At the r²SCAN level, CoHo2Ge2 (space group #12) shows a field gradient Vzz (Co) of 5.53 ×10²¹ V/m², a field gradient's asymmetry (Co) of 0.92, a quadrupole coupling size (Co) of 56.2 MHz and a highest NQR line (Co) of 10.9 MHz.
At the r²SCAN level, MgC2 (space group P42/mnm) shows a field gradient Vzz (Mg) of -4.81 ×10²¹ V/m², a field gradient's asymmetry (Mg) of 0.44, a quadrupole coupling size (Mg) of 23.1 MHz, a highest NQR line (Mg) of 6.70 MHz, a field gradient Vzz (C) of -6.80 ×10²¹ V/m² and a field gradient's asymmetry (C) of 0.04.
According to r²SCAN, InZn2Pt2RhY3 (space group #38) has a field gradient Vzz (In) of -3.01 ×10²¹ V/m², a field gradient's asymmetry (In) of 0.32, a quadrupole coupling size (In) of 56.1 MHz and a highest NQR line (In) of 9.28 MHz.
At the r2SCAN+U level, elpasolite CrKRb2F6 shows a field gradient Vzz (Rb) of 0.00 ×10²¹ V/m², a field gradient Vzz (K) of 0.00 ×10²¹ V/m², a field gradient Vzz (Cr) of 0.00 ×10²¹ V/m², a field gradient Vzz (F) of 6.74 ×10²¹ V/m² and a field gradient's asymmetry (F) of 0.00.
According to r2SCAN+rVV10, RbTlSe2H2 (space group #87) has a field gradient Vzz (Rb) of -0.64 ×10²¹ V/m², a field gradient's asymmetry (Rb) of 0.00, a quadrupole coupling size (Rb) of 2.06 MHz, a highest NQR line (Rb) of 1.03 MHz, a field gradient Vzz (Tl) of -1.49 ×10²¹ V/m² and a field gradient's asymmetry (Tl) of 0.00.
According to r2SCAN+U, CaV4O8 (space group C2/m) has a field gradient Vzz (Ca) of -4.63 ×10²¹ V/m², a field gradient's asymmetry (Ca) of 0.17, a quadrupole coupling size (Ca) of 4.56 MHz and a highest NQR line (Ca) of 0.975 MHz.
At the r2SCAN+rVV10 level, C7H7Ag2BrO8S (space group #2) shows a field gradient Vzz (S) of 0.88 ×10²¹ V/m², a field gradient's asymmetry (S) of 0.60, a quadrupole coupling size (S) of 1.48 MHz, a highest NQR line (S) of 0.782 MHz, a field gradient Vzz (Br) of 76.3 ×10²¹ V/m² and a field gradient's asymmetry (Br) of 0.09.
At the r²SCAN level, MgBa4Si2N6 (space group #70) shows a field gradient Vzz (Mg) of 5.14 ×10²¹ V/m², a field gradient's asymmetry (Mg) of 0.19, a quadrupole coupling size (Mg) of 24.7 MHz, a highest NQR line (Mg) of 7.36 MHz, a field gradient Vzz (Si) of 3.00 ×10²¹ V/m² and a field gradient's asymmetry (Si) of 0.26.
According to r2SCAN+rVV10, CsPH2Cl8 (space group #2) has a field gradient Vzz (Cs) of 3.20 ×10²¹ V/m², a field gradient's asymmetry (Cs) of 0.19, a quadrupole coupling size (Cs) of 0.266 MHz, a highest NQR line (Cs) of 0.057 MHz, a field gradient Vzz (P) of -0.89 ×10²¹ V/m² and a field gradient's asymmetry (P) of 0.96.
According to r2SCAN+rVV10, BiK2SbS4 (space group #10) has a field gradient Vzz (Bi) of 2.93 ×10²¹ V/m², a field gradient's asymmetry (Bi) of 0.11, a quadrupole coupling size (Bi) of 29.9 MHz, a highest NQR line (Bi) of 4.97 MHz, a field gradient Vzz (Sb) of 1.19 ×10²¹ V/m² and a field gradient's asymmetry (Sb) of 0.25.
According to r2SCAN+rVV10, TlGeAsO4 (space group #11) has a field gradient Vzz (As) of -26.5 ×10²¹ V/m², a field gradient's asymmetry (As) of 0.19, a quadrupole coupling size (As) of 200 MHz and a highest NQR line (As) of 100 MHz.
According to r²SCAN, AlGaMgS4 (space group #82) has a field gradient Vzz (Mg) of 0.70 ×10²¹ V/m², a field gradient's asymmetry (Mg) of 0.00, a quadrupole coupling size (Mg) of 3.37 MHz, a highest NQR line (Mg) of 1.01 MHz, a field gradient Vzz (Ga) of -0.048 ×10²¹ V/m² and a field gradient's asymmetry (Ga) of 0.00.